According to HSE06+SOC, Zn0.375Mg0.625S0.8125Te0.1875/ZnSe0.9375Te0.0625 on GaAs(001) has a barrier height for electrons going from Zn0.375Mg0.625S0.8125Te0.1875 to ZnSe0.9375Te0.0625 of -0.331 eV, a barrier height for holes going from Zn0.375Mg0.625S0.8125Te0.1875 to ZnSe0.9375Te0.0625 of -0.530 eV, a calculated band gap of Zn0.375Mg0.625S0.8125Te0.1875 of 3.040 eV and a calculated band gap of ZnSe0.9375Te0.0625 of 2.180 eV.

According to HSE06+SOC, the Zn0.1875Mg0.8125Se0.375Te0.625–Hg0.25Cd0.75S0.375Se0.4375Te0.1875 heterointerface on a (001) GaSb substrate has a barrier height for electrons going from Zn0.1875Mg0.8125Se0.375Te0.625 to Hg0.25Cd0.75S0.375Se0.4375Te0.1875 of -1.57 eV, a barrier height for holes going from Zn0.1875Mg0.8125Se0.375Te0.625 to Hg0.25Cd0.75S0.375Se0.4375Te0.1875 of -0.0722 eV, a calculated band gap of Zn0.1875Mg0.8125Se0.375Te0.625 of 2.57 eV and a calculated band gap of Hg0.25Cd0.75S0.375Se0.4375Te0.1875 of 0.925 eV.

At the HSE06+SOC level, the In0.5Al0.5As0.5625P0.4375–InAsP (P fraction 0.375) heterointerface on a (001) InP substrate shows a barrier height for electrons going from In0.5Al0.5As0.5625P0.4375 to InAs0.625P0.375 of -0.709 eV, a barrier height for holes going from In0.5Al0.5As0.5625P0.4375 to InAs0.625P0.375 of -0.316 eV, a calculated band gap of In0.5Al0.5As0.5625P0.4375 of 1.72 eV and a calculated band gap of InAs0.625P0.375 of 0.697 eV.

At the HSE06+SOC level, the AlAs–InGaP (In fraction 0.5) heterointerface on a (001) GaAs substrate shows a barrier height for electrons going from AlAs to In0.5Ga0.5P of 0.0530 eV, a barrier height for holes going from AlAs to In0.5Ga0.5P of -0.0844 eV, a calculated band gap of AlAs of 1.97 eV and a calculated band gap of In0.5Ga0.5P of 1.94 eV.